r²SCAN predicts that orthorhombic Sc4InSnN (Cmcm, no. 63) has a D(EF) of 0.10 per eV per atom.
r²SCAN gives monoclinic La2Ag2In3 (C2/m, no. 12) a D(EF) of 0.61 per eV per atom.
r²SCAN predicts that monoclinic Ba3Ag2Si4 (C2/m, no. 12) has a D(EF) of 0.55 per eV per atom.
r2SCAN+rVV10 gives monoclinic AuSn2Se4 (Cc, no. 9) a D(EF) of 0.24 per eV per atom.